DFT results

At the r2SCAN+rVV10 level, alpha-WCl6 shows a formation energy of -1.12 eV per atom. In the lab, it shows a formation enthalpy of -602.5 kJ/mol (298 K).